Calculated properties

Crystal  Symmetry  Theory  Result
MnCaBaO4  Fmm2  r2SCAN  cell volume (Z = 4) 370.6 Å³; volume per atom 13.23 Å³
L11 CoPt  R-3m  CHGNet 0.3.0 (machine-learned potential)  unit cell volume (hexagonal axes) 81.67 Å³; number of atoms in the cell 6
Co2LaB2  I4/mmm  r2SCAN  unit cell volume (Z = 2) 131.9 Å³
RbBrF2  P6_3/mmc  AM05  unit cell volume 222.6 Å³; number of formula units Z 2
La2Fe2Al2C  C2/m  PBEsol  cell volume V (Z = 2) 253.8 Å³; volume per atom 18.13 Å³
La4P2O3  P-6m2  PBE  volume of the unit cell (Z = 1) 199.0 Å³
BaSeSO6  R3  r²SCAN+D3(BJ)  volume of the unit cell (hexagonal axes) 593.5 Å³; number of atoms in the cell 27
YBaNO  P4/mmm  TM  unit-cell volume (4 atoms) 71.86 Å³